{"formula": "tungstenite (WS2)", "sg": "P63/mmc", "case": "point defect F(S)", "xc": "r²SCAN+rVV10 with HSE06 band edges", "emission width at 300 K (electron capture at charge +1) [eV]": 0.35}
{"formula": "YZnPO", "sg": "R-3m", "case": "S on P's site", "xc": "r²SCAN with HSE06 band edges", "remark": "further charges may be stable", "emission width at 300 K (hole capture at charge -1) [eV]": 0.51}
{"formula": "Pd2La2O5", "sg": "P42/m", "case": "point defect Cl(O), Wyck. 8k, x/a = 0.2, y/b = 0.59, z/c = 0.24", "xc": "r²SCAN with HSE06 band edges", "emission width at 300 K (hole capture at charge 0) [eV]": 0.49}
{"formula": "CdZn3S4", "sg": "P-43m", "case": "Zn vacancy", "xc": "r²SCAN with HSE06 band edges", "emission width at 300 K (electron capture at charge -1) [eV]": 0.37}
{"formula": "CaAs2O6", "sg": "P-31m", "case": "point defect H(i)", "xc": "r²SCAN with HSE06 band edges", "remark": "further charges may be stable", "emission width at 300 K (hole capture at charge -1) [eV]": 0.75}
{"formula": "BeZnGe2As4", "sg": "I-4", "case": "As vacancy", "xc": "r²SCAN with HSE06 band edges", "remark": "further charges may be stable", "emission width at 300 K (electron capture at charge 0) [eV]": 0.25}
{"formula": "TaGaSr2O6", "sg": "I4/m", "case": "point defect Ti(Ta)", "xc": "r²SCAN with HSE06 band edges", "emission width at 300 K (electron capture at charge 0) [eV]": 0.64}
{"formula": "SbAsSe3", "sg": "Pnma", "case": "point defect Te(Sb)", "xc": "r²SCAN+rVV10 with HSE06 band edges", "emission width at 300 K (hole capture at charge -1) [eV]": 0.24}
{"formula": "AlInN2", "sg": "Pmc21", "case": "point defect N(Al)", "xc": "r²SCAN with HSE06 band edges", "emission width at 300 K (hole capture at charge 0) [eV]": 0.44}
{"formula": "LiB13C2", "sg": "Imma", "case": "point defect V(C)", "xc": "r²SCAN with HSE06 band edges", "emission width at 300 K (hole capture at charge -2) [eV]": 0.54}
{"formula": "Mg2Ge3O8", "sg": "C2/m", "case": "point defect V(O), on the 8j site with fractional coordinates 0.11, 0.23, 0.87", "xc": "r²SCAN with HSE06 band edges", "remark": "further charges may be stable", "emission width at 300 K (hole capture at charge 0) [eV]": 0.76}
{"formula": "A-La2O3", "case": "point defect Mo(La)", "xc": "r²SCAN with HSE06 band edges", "emission width at 300 K (electron capture at charge +3) [eV]": 0.71}
{"formula": "InPrO3", "sg": "Pnma", "case": "point defect N(O), 8d site (0.2, 0.56, 0.69)", "xc": "r²SCAN with HSE06 band edges", "remark": "further charges may be stable", "emission width at 300 K (electron capture at charge 0) [eV]": 0.59}
{"formula": "SnHfS3", "sg": "Pnma", "case": "point defect Nb(Hf)", "xc": "r²SCAN+rVV10 with HSE06 band edges", "emission width at 300 K (hole capture at charge 0) [eV]": 0.30}
{"formula": "Al3GaN4", "sg": "Cm", "case": "point defect Ho(Ga)", "xc": "r²SCAN with HSE06 band edges", "emission width at 300 K (electron capture at charge +1) [eV]": 0.49}
{"formula": "AgCu2PS4", "sg": "Pmn21", "case": "interstitial H", "xc": "r²SCAN with HSE06 band edges", "emission width at 300 K (hole capture at charge 0) [eV]": 0.39}